{"formula": "La9GaSe11", "sg": "C2", "xc": "r2SCAN+rVV10", "unit cell volume [Å³]": 2243, "number of formula units Z": 4}